Rb2LiGaF6 (R-3m) by DFT-r2SCAN => unit cell volume (hexagonal axes) 837.6 Å³, number of atoms in the cell 60
Ac3Fe2Ge6 (P-4m2) by DFT-r2SCAN => volume of the conventional unit cell (Z = 1) 252.0 Å³
Pd10CdIn (C2/m, monoclinic) by DFT-HSE06 => unit cell volume (Z = 2) 374.4 Å³
Pb5Sn2Te7 (Immm) by DFT-r2SCAN => unit cell volume (Z = 2) 957.1 Å³, volume per atom 34.18 Å³
low-temperature argyrodite Ag9GaSe6 by DFT-r2SCAN => volume of the conventional unit cell 1400 Å³, number of atoms in the cell 64
LiGdSn (P63mc) by DFT-r2SCAN => cell volume (24 atoms) 572.2 Å³
Ba3SrIr (Cc) by r2SCAN+rVV10 => cell volume (20 atoms) 989.6 Å³
W3MoSe8 (Imm2, orthorhombic) by GFN1-xTB (tight binding) => unit-cell volume 457.0 Å³, number of formula units Z 2
orthorhombic ZnSb by SCAN => volume of the conventional unit cell (16 atoms) 382.6 Å³
Sc6Se3TeO2 (C2/m, monoclinic) by SevenNet-l3i5 (machine-learned potential) => unit-cell volume 431.7 Å³, number of atoms in the cell 24
AlInN2 (P3m1, trigonal) by PET-OMAD-S (machine-learned potential) => unit cell volume 144.8 Å³, number of atoms in the cell 12
MnCoGa (I4mm, tetragonal) by DFT-r2SCAN => cell volume (6 atoms) 76.80 Å³
GaAl3P3Sb (Cm) by DFT (LDA) => unit cell volume 349.3 Å³, number of formula units Z 2, volume per atom 21.83 Å³
marcasite-type RuN2 by DFT-r2SCAN => volume of the unit cell (Z = 2) 53.99 Å³
Ta3V2 (Fmmm, orthorhombic) by DFT-PBEsol => cell volume V 316.4 Å³, number of formula units Z 4
Co3Ni2Si10 (C2/m, monoclinic) by DFT-r2SCAN => volume of the unit cell 378.0 Å³, number of atoms in the cell 30
Tb2Fe17C2 (C2/m) by DFT-PBE => cell volume V 528.8 Å³, number of formula units Z 2
Hg2InNbF6 (R3, rhombohedral) by DFT-r2SCAN => conventional cell volume (hexagonal axes) 594.6 Å³, number of formula units Z 3, volume per atom 19.82 Å³
Sr3Ag3Zn (C2/m, monoclinic) by DFT-r2SCAN => unit cell volume (28 atoms) 805.0 Å³
Cs2Hg3S4 (Ibam, orthorhombic) by optB86b-vdW => volume of the conventional unit cell (36 atoms) 1053 Å³, volume per atom 29.25 Å³
In6PAs4Sb (P3m1, trigonal) by PET-OMAD-S (machine-learned potential) => unit-cell volume (12 atoms) 345.1 Å³
KZnP (P-6m2, hexagonal) by LAK => volume of the unit cell 74.19 Å³, number of formula units Z 1
2H-BaCoO3 by PET-OMat-S (machine-learned potential) => unit cell volume 136.2 Å³, number of formula units Z 2
Ca2MgH6 (P-3m1, trigonal) by PET-OMAD-S (machine-learned potential) => unit cell volume 90.51 Å³, number of formula units Z 1